Calculated properties

Calculations on tetragonal nickel chromium oxide (Ni₆CrO₈) [No. 115] with r2SCAN+U+rVV10 yield a cell volume V of 144.3 Å³ and a number of atoms in the cell of 15. Calculations on tetragonal USbTe [No. 129] with DFT (LDA) yield a unit-cell volume (Z = 2) of 155.3 Å³. With DFT (r2SCAN), we obtain for trigonal vanadium nickel phosphide (V₆NiP) [No. 147] a volume of the unit cell of 296.3 Å³ and a number of formula units Z of 3. With HSE12s, we obtain for orthorhombic SrPd₂AsP₃ [No. 44] a unit cell volume of 281.6 Å³, a number of formula units Z of 2 and a volume per atom of 20.11 Å³. With DFT (PBEsol), we obtain for orthorhombic GaAl₂P₂As [No. 44] a cell volume V (Z = 2) of 253.9 Å³ and a volume per atom of 21.16 Å³. Calculations on zinc blende SnGe with DFT (PBE) yield a volume of the conventional unit cell of 244.1 Å³ and a number of formula units Z of 4. With hybrid DFT (HSE06), we obtain for orthorhombic yttrium scandium gallium nitride (Y₂ScGaN₄) [No. 25] a volume of the unit cell of 100.2 Å³, a number of formula units Z of 1 and a volume per atom of 12.52 Å³. With DFT (r2SCAN), we obtain for VPdGe [P4/nmm] a conventional cell volume (6 atoms) of 89.13 Å³.